{"formula": "Ruddlesden-Popper Sr2TiO4", "xc": "G₀W₀@r2SCAN", "calculated smallest vertical QP gap minus fundamental QP gap (G₀W₀ without e–h interaction) [eV]": 0.29}